Calculated properties

Calculations on C5H3CuIN3S in P2_1/c, No. 14 with r2SCAN+rVV10 yield a Cu-site V_zz of -5.97 ×10²¹ V/m², an electric field gradient asymmetry η at the copper nucleus of 0.51, an absolute value of the nuclear quadrupole coupling constant of copper of 31.8 MHz, a highest-frequency Cu NQR line of 16.6 MHz, a S-site V_zz of 20.9 ×10²¹ V/m² and an electric field gradient asymmetry η at the sulfur nucleus of 0.21.
Calculations on RuV2Te6 in C2/c, No. 15 with r2SCAN+rVV10 yield a Bader partial charge averaged over Ru sites of -0.13 e, a Bader partial charge averaged over V sites of 1.10 e and a Bader partial charge averaged over Te sites of -0.35 e.
With HSE, we obtain for O on As's site next to a vacancy of As in zinc-blende GaAs in F-43m (remark: the host may rearrange around O_As–v_As(+2); O_As–v_As can rearrange into a lower defect; shallow levels aren't counted) a maximum stable charge of 2 e.
With r²SCAN, we obtain for UPuRuPd in F-43m, No. 216 a density of states at the Fermi energy including spin-orbit interaction of 0.57 per eV per atom.
With r2SCAN+rVV10 with HSE06 band edges, we obtain for a native Se interstitial in Tl2HfSe3 in P2_1/m, No. 11 (remark: further charges may be stable) a (0/2-) thermodynamic transition level above the valence band edge of 0.69 eV and a (0/2-) thermodynamic transition level below the conduction band edge of 0.34 eV.
With r²SCAN, we obtain for HfTaNb2C4 in P2/m, No. 10 a Drude plasma frequency of 5.94 eV, an rms band velocity at the Fermi level of 7.03 ×10⁵ m/s, a resistivity–mean free path product (ρλ) of 10.2 ×10⁻¹⁶ Ω m², a lowest Drude plasma frequency of 5.67 eV, a largest principal value of ω_p of 6.11 eV and a ρλ product along the best axis of 9.61 ×10⁻¹⁶ Ω m².
With r2SCAN+rVV10, we obtain for Dy2O2Te (103) on top of orthorhombic BaTiO3 (010) a W_sep of 1.44 J m⁻², a shortest film–substrate distance of 2.07 Å and an interface dipole potential step ΔV of 0.340 eV.
Calculations on the (201) surface plane of SiClF3 in Cmc2_1, No. 36 with r2SCAN+rVV10 yield an E_surf of 0.11 J m⁻².
With r²SCAN, we obtain for Li7PtO6 in R3 a formation energy per atom of -1.69 eV per atom.
Calculations on CdGeCl6 in R-3, No. 148 with GGA-PBEsol yield a calculated minimum direct energy gap of 1.646 eV.
With r²SCAN, we obtain for the (100) surface plane of Ba3Ga4O9 in P-1, No. 2 (outermost layer O, subsurface Ba, Ba, O and O, from the bulk band edges) a surface EA of 1.42 eV.
Calculations on Hf2AsP in R3m with r²SCAN yield a formation energy per atom of -1.30 eV per atom.
With r²SCAN, we obtain for a neutral Y vacancy in Y3Ru4Si12 in Cmce, No. 64 (under Y-rich growth conditions, 4a site at x = 0, y = 0, z = 0) an unrelaxed E_form of 3.93 eV and a net moment change of 0.0 μ_B.
With r²SCAN, we obtain for Mn2Au6Ga in P4_2/mnm, No. 136 a Mn-site V_zz of 0.78 ×10²¹ V/m², an electric field gradient asymmetry η at the manganese nucleus of 0.51, an absolute value of the nuclear quadrupole coupling constant of manganese of 6.25 MHz, a highest-frequency Mn NQR line of 1.79 MHz, a Ga-site V_zz of -2.70 ×10²¹ V/m² and an electric field gradient asymmetry η at the gallium nucleus of 0.61.
With r²SCAN, we obtain for V2MnRh9 in P4/mmm, No. 123 a bulk resistivity times mean free path along the axis where the product is largest of 16.9 ×10⁻¹⁶ Ω m².
With LAK, we obtain for CsInCl2 in R-3m, No. 166 a calculated minimum direct energy gap of 3.463 eV.